DFT results

With DFT-HSE06, we obtain for V_Zn⁰ (site 4 of 4) in ordered Cd₀.₂Zn₀.₈Te in Cm (30 atoms per supercell, pure elements as reference) (remark: doubtful: it includes the strain energy of another functional's geometry) a formation energy E_f of 3.27 eV. With DFT-PBEsol, we obtain for a neutral H interstitial in CsNaHgS2 in C2/m (30-atom cell, from the pure elements) a formation energy E_f of 1.24 eV. Calculations on V_Sb⁰ in Sc₂SbS in Pnma (at the Sb-rich extreme) with DFT-r2SCAN yield a formation energy E_f of 3.85 eV. Calculations on a neutral Ag vacancy in Rh2AgZn3 in Cmmm (24-atom cell, from the pure elements) with WC (remark: doubtful: it includes the strain energy of another functional's geometry) yield a formation energy E_f of 0.82 eV. With DFT-PBEsol, we obtain for V_Ga⁰ (next to 4 As) in Ga₂B₄As₃Sb₃ in P3m1 (36 atoms per supercell, pure elements as reference) a formation energy E_f of 1.42 eV. Calculations on Liᵢ⁰ in ordered InAs₀.₇₅Sb₀.₂₅ in Pmm2 (32 atoms per supercell, pure elements as reference) with SevenNet-l3i5 (machine-learned potential) yield a formation energy E_f of -0.50 eV. Calculations on V_Al⁰ (site 2 of 2) in ordered In₀.₃₇₅Ga₀.₃₇₅Al₀.₂₅P in P4̄ (32 atoms per supercell, pure elements as reference) with DFT-PBEsol yield a formation energy E_f of 4.70 eV. With DFT-PBEsol, we obtain for Zn_Bi⁰ (4-fold site) in ordered CaMg₀.₅Zn₀.₅Bi₂ in I4̄m2 (32 atoms per supercell, pure elements as reference) a formation energy E_f of 1.48 eV. With DFT-r2SCAN, we obtain for V_Sn⁰ in SrAuSn₃ in I4mm (at the Sn-rich extreme) a formation energy E_f of 0.50 eV. Calculations on V_Au⁰ (site 1 of 7) in Au₁₄CuIn in Amm2 (32 atoms per supercell, pure elements as reference) with SG4 yield a formation energy E_f of 0.71 eV. Calculations on V_Ti⁰ in ScTiFe₄ in F4̄3m (at the Ti-rich extreme) with DFT-r2SCAN yield a formation energy E_f of 4.26 eV. With DFT-r2SCAN, we obtain for V_Y⁰ in YMn₂Ge₂ in I4/mmm (25 atoms per supercell, pure elements as reference) a formation energy E_f of 4.08 eV. With PET-OMat-S (machine-learned potential), we obtain for a neutral Ta-on-Sn antisite in TaSn2Pt2Se10 in P-3m1 (45-atom cell, from the pure elements) (remark: doubtful: it includes the strain energy of another functional's geometry) a formation energy E_f of -1.20 eV. With DFT-PBEsol, we obtain for Co_Ga⁰ (8-fold site) in FeCo₄Ga₃ in P4/mmm (32 atoms per supercell, pure elements as reference) (remark: doubtful) a formation energy E_f of 1.16 eV. Calculations on V_Cl⁰ in InCdTiCl₆ in P312 (27 atoms per supercell, pure elements as reference) with DFT-HSE06 (remark: doubtful: it includes the strain energy of another functional's geometry) yield a formation energy E_f of 3.05 eV. Calculations on a neutral Hf-on-Pt antisite (site 2 of 3) in Ca2HfPt4Ga3 in P-4m2 (30-atom cell, from the pure elements) with DFT-HSE06 (remark: doubtful: it includes the strain energy of another functional's geometry) yield a formation energy E_f of 2.17 eV. Calculations on a neutral Si vacancy (site 2 of 2) in Sn3Si2 in Imma (30-atom cell, Sn-rich) with MACE-MPA-0 (machine-learned potential) yield a formation energy E_f of 1.52 eV. With DFT-r2SCAN, we obtain for Inᵢ⁰ in ordered In₂.₅Ga₀.₅S₄ in I4̄ (28 atoms per supercell, pure elements as reference) a formation energy E_f of 1.30 eV. Calculations on Pb_Pd⁰ in PbPdO₂ in Imma (32 atoms per supercell, pure elements as reference) with MS-PBEl (remark: doubtful: it includes the strain energy of another functional's geometry) yield a formation energy E_f of 0.78 eV. With DFT-r2SCAN, we obtain for V_O⁰ in Ti₃RuO₈ in Immm (Wyckoff position 8m (0.24, 0, 0.2), O-rich conditions) a formation energy E_f of 3.68 eV. Calculations on V_Ni⁰ in TiRh₂Ni in P4/mmm (32 atoms per supercell, pure elements as reference) with DFT-HSE06 (remark: doubtful: it includes the strain energy of another functional's geometry) yield a formation energy E_f of 2.34 eV. With DFT-HSE06, we obtain for Se_Te⁰ (site 2 of 3) in Cd₆S₂SeTe₃ in P3m1 (36 atoms per supercell, pure elements as reference) (remark: doubtful: it includes the strain energy of another functional's geometry) a formation energy E_f of -0.46 eV. With r2SCAN+SOC, we obtain for Te_Pb⁰ (site 4 of 4) in ordered PbS₀.₁₂₅Te₀.₈₇₅ in P1̄ (32 atoms per supercell, pure elements as reference) (remark: doubtful: it includes the strain energy of another functional's geometry) a formation energy E_f of 1.62 eV. With r2SCAN+SOC, we obtain for V_Zr⁰ (next to 3 C and 3 N) in Zr₃NbC₂N₂ in R3̄m (32 atoms per supercell, pure elements as reference) a formation energy E_f of 4.63 eV.